Simulation summary

r2SCAN predicts that Ce5ON4 (space group Immm, No. 71) has a main component Vzz of the EFG tensor at O of -0.21 ×10²¹ V/m², an EFG asymmetry parameter η at the O site of 0.57, a magnitude of the O quadrupole coupling constant of 0.129 MHz and a highest-frequency O NQR line of 0.037 MHz.
r2SCAN predicts that SrMgPdGa2 (space group Imm2, No. 44) has a main component Vzz of the EFG tensor at Sr of 4.31 ×10²¹ V/m², an EFG asymmetry parameter η at the Sr site of 0.51, a magnitude of the Sr quadrupole coupling constant of 31.8 MHz, a highest-frequency Sr NQR line of 5.19 MHz, a main component Vzz of the EFG tensor at Mg of -0.46 ×10²¹ V/m² and an EFG asymmetry parameter η at the Mg site of 0.83.